Simulation summary

r2SCAN+D4 gives La2Cu2AlInGa4 (Pmm2) ((100) in-plane biaxial strain of -0.75%) a DOS within ~0.2 eV of EF of 0.268 states/eV per atom.
DFT-r2SCAN predicts that α-CdP2 (absolute temperature 300 K) has a median mean free path of heat-carrying phonons of 340 nm, a κ-weighted median phonon speed of 2.4 km/s and a median phonon lifetime (heat-carrying modes) of 130 ps.
DFT-r2SCAN predicts that CuAu2F8 (P2_1/c) has a B/G of 2.02, a P-wave velocity VP of 2.72 km/s, a transverse wave speed cT of 1.49 km/s, an average speed of sound of 1.66 km/s, a Debye temperature of 206 K and a minimum phonon thermal conductivity of 0.55 W m-1 K-1.
DFT-r2SCAN predicts that Pd5Cu2Au4 (C2/m) has a Fermi-level DOS including spin-orbit effects of 0.49 per eV per atom.
DFT-HSE06 predicts that langasite Ba3Fe3TaSi2O14 has an electronic dielectric constant of 3.53, an optical index n of 1.88, an optical birefringence of 0.074, a reflectance R (hν < Eg) of 0.093 and an electronic polarisability of 36.5 Å³ per formula unit.
DFT (LDA) gives a bismuth-for-selenium substitution (next to 3 As) in Sn2As2Se5 (P-3m1) (1 of 20 replaced) a calculated HOMO-LUMO gap of 0.000 eV.
DFT-r2SCAN gives CoIr3 (Pmm2) a principal EFG component Vzz at the Co site of 0.67 ×10²¹ V/m², a magnitude of e²qQ/h at the Co site of 6.75 MHz and a highest nuclear quadrupole resonance frequency of cobalt of 1.43 MHz.
DFT-r2SCAN predicts that Ru2GaSn (P4/mmm) has a density of electronic states at εF of 0.35 per eV per atom.
DFT-HSE06 predicts that Sr3Sn2Se2S3 (R-3m) has a calculated smallest direct band-gap energy Eg,dir of 1.26 eV and a calculated electronic band gap Eg with SOC included of 1.22 eV.
DFT-r2SCAN predicts that a disordered solid solution of Nb3Te0.75Rh0.25 (Pm-3n) has a mixing energy per atom (ΔE_mix) of 24.7 meV/atom, a regular solution parameter Ω of 0.528 eV per shared site, a mass per unit volume of 9.22 g/cm3 and a relative volume deviation from Vegard's law of 0.2 %.
r2SCAN+rVV10 gives P41212 TeO2(101) on F-43m ThNiSn(100) a W_sep of 1.88 J m-2 and a smallest cross-interface atomic separation of 1.93 angstrom.
DFT-r2SCAN gives CsNaHfO3 (Cmcm) (at 300 K) a lattice heat conductivity of 4.0 W m-1 K-1, a lattice contribution to thermal conductivity in the isotopically pure limit of 4.0 W m-1 K-1, a polycrystalline lattice thermal conductivity (100 nm grain size) of 3.0 W m-1 K-1, a phonon thermal diffusivity of 2.0 mm²/s, a CV of 2.01 MJ/(m³ K) and a heat-capacity-weighted anharmonic linewidth (% of frequency) of 2.2.
HSE12s gives MnFe2Si3 (Cmmm) a calculated bandgap energy of 0.00 eV.
r2SCAN+U shifted to the HSE06 gap predicts that AcFeO3 (Pm-3m) has a direct-transition absorption onset at α = 10 × 10⁴ cm⁻¹ of 3.88 eV, an α_direct at λ = 589 nm of 0.00 per μm and a theoretical maximum power conversion efficiency of a 0.5 μm thick solar cell from direct absorption of 0.2 %.
DFT-r2SCAN gives EuB4O7 (Pmn2_1) an upper-bound estimate of the polarization reversal barrier Eb of 454 meV/atom, an upper limit of the intrinsic coercive field of 140 MV/cm and an excess energy of the non-polar reference phase over the polar crystal of 454 meV/atom.
DFT-r2SCAN predicts that the (001) surface of TcAl6 (Cmcm) (ending in half a plane of Al over TcAl2) has an E_vac − EF of 4.58 eV.